DFT results

formula & space group & system & method & calculated band gap [eV] \\
\hline
ordered ZnS$_{0.5}$Se$_{0.5}$ & I$\bar{4}$2d & - & HSE06 & 2.76 \\
δ-Al$_3$Ni$_2$ & - & +4.5% shear strain between [1-100] and [11-20] & HSE12 & 0.00 \\
Mn$_{16}$PtCr$_7$O$_{32}$ & P$\bar{1}$ & - & HSE06 & 1.88 \\
Mo$_3$Mg & Pm$\bar{3}$n & on the lattice of Mo3Zn & HSE06 & 0.00 \\
Sc$_2$Co$_2$RuIr & C2/m & - & HSE06 & 0.00 \\
LaAl$_2$SiSn & P3m1 & - & HSE06 & 0.00 \\
Zr$_4$GeC$_2$Sb & P$\bar{6}$m2 & - & r2SCAN & 0.00 \\
La$_8$CoRhIr$_2$ & P2/m & - & r2SCAN & 0.00 \\
VNiSb$_2$ & Pnma & - & r2SCAN & 0.00 \\
Ni$_2$Al$_2$Si & Pmmn & - & r2SCAN & 0.00 \\
GeMoTe6 & C2/m & - & HSE06 & 0.00 \\
ScMoCr$_4$ & F$\bar{4}$3m & - & vdW-DF2 & 0.00 \\